According to AM05, Ag$_{8}$Ta (I4/mmm, #139) (+1.6% biaxial strain parallel to (001)) has a density of states within about 0.2 eV of the Fermi level of 0.649 states/eV per atom.

At the r2SCAN level, Au$_{6}$LaSi$_{2}$ (P4/mmm, #123) (+1.6% biaxial strain parallel to (001)) shows a density of states within about 0.2 eV of the Fermi level of 0.359 states/eV per atom and a mean in-plane stress, positive in tension of 0.844 GPa.

According to r2SCAN, CoP$_{2}$SrV (I$\bar{4}$m2, #119) has a density of states within about 0.2 eV of the Fermi level of 0.604 states/eV per atom, a spin polarisation near the Fermi level of -26.01 % and a largest spin moment on one atom of 1.228 μB.

According to v2-sregTM, a SSc$_{2}$Te(11$\bar{2}$0) slab (R3m, #160) (d$_{slab}$ = 3.8 Å) has a density of states within about 0.2 eV of the Fermi level of 1.002 states/eV per atom.

According to PBEsol, NbW5Ta2 (I4/mmm) has a density of states within about 0.2 eV of the Fermi level of 0.468 states/eV per atom, a shear modulus (Hill average) of 115.1 GPa, a Young's modulus (Hill average) of 303.2 GPa, an elastic constant C11 of 462.5 GPa, an elastic constant C12 of 182.9 GPa and an elastic constant C13 of 185.1 GPa.

At the r2SCAN level, the (11-20) surface of UCuGe (P-6m2) (4.1 Å film) shows a density of states within about 0.2 eV of the Fermi level of 0.809 states/eV per atom, a spin polarisation near the Fermi level of 44.30 % and a largest spin moment on one atom of 2.500 μB.

According to PBEsol, CSi$_{3}$ (P$\bar{3}$m1, #164) (uniaxial [11$\bar{2}$0] strain of +1%) has a density of states within about 0.2 eV of the Fermi level of 0.203 states/eV per atom, an energy relative to the unstrained cell of 0.473 meV/atom and a uniaxial stress, positive in tension of 1.307 GPa.

According to PBEsol, AuNi$_{2}$Te$_{6}$ (P$\bar{3}$1m, #162) has a density of states within about 0.2 eV of the Fermi level of 0.529 states/eV per atom, a shear modulus (Hill average) of 31.11 GPa, a Young's modulus (Hill average) of 80.83 GPa, an elastic constant C11 of 131.6 GPa, an elastic constant C12 of 51.16 GPa and an elastic constant C13 of 44.85 GPa.

According to HSE06, YPdZnGe2 (I-4m2) (on the lattice of YPdZnSi2) has a density of states within about 0.2 eV of the Fermi level of 0.160 states/eV per atom.

At the rVV10 level, PdPtNi2GeSi (P4mm) (-2.4% uniaxial strain along [110]) shows a density of states within about 0.2 eV of the Fermi level of 0.223 states/eV per atom, an energy relative to the unstrained cell of 5.177 meV/atom and a uniaxial stress, positive in tension of -5.053 GPa.

At the PBEsol level, Ge$_{2}$LaRhZn (I$\bar{4}$m2, #119) shows a density of states within about 0.2 eV of the Fermi level of 0.537 states/eV per atom, a shear modulus (Hill average) of 47.12 GPa, a Young's modulus (Hill average) of 124.1 GPa, an elastic constant C11 of 173.0 GPa, an elastic constant C12 of 71.17 GPa and an elastic constant C13 of 89.70 GPa.

According to HSE06, MoTa$_{2}$Ti (Immm, #71) has a density of states within about 0.2 eV of the Fermi level of 0.835 states/eV per atom and a mean Fermi velocity of 4.673 10⁵ m/s.

According to LDA, RhSbV (F$\bar{4}$3m, #216) (pressure: 2.5 GPa) has a density of states within about 0.2 eV of the Fermi level of 0.903 states/eV per atom, a mean Fermi velocity of 1.767 10⁵ m/s, a spin polarisation near the Fermi level of 93.67 % and a largest spin moment on one atom of 1.031 μB.

According to HSE06, LiMg (P$\bar{6}$m2, #187) has a density of states within about 0.2 eV of the Fermi level of 0.414 states/eV per atom.

At the PBEsol level, the (11-20) surface of CoCu (R-3m) (3.7 Å film) shows a density of states within about 0.2 eV of the Fermi level of 0.767 states/eV per atom and a largest spin moment on one atom of 1.889 μB.

According to r2SCAN, CaGe$_{2}$NiSn (I4mm, #107) has a density of states within about 0.2 eV of the Fermi level of 0.332 states/eV per atom.